Computed values

compound; space group; system; theory; remark; result
Zn2Pd3Nb; P4/mmm; substitutional molybdenum impurity at the niobium site, 1 in 4; PET-OMAD-S (machine-learned potential); -; substitution energy 0.6 eV
TiMn3Cu2S8; R-3m; -; r2SCAN; metallic, and in good metals electrons carry most of the heat; "bulk/shear modulus ratio 2.60; longitudinal wave velocity 5.73 km s⁻¹; speed of sound (transverse waves) 2.89 km s⁻¹; average acoustic velocity 3.24 km s⁻¹; Debye temperature 372 K; minimal lattice thermal conductivity (k_min) 0.95 W m-1 K-1"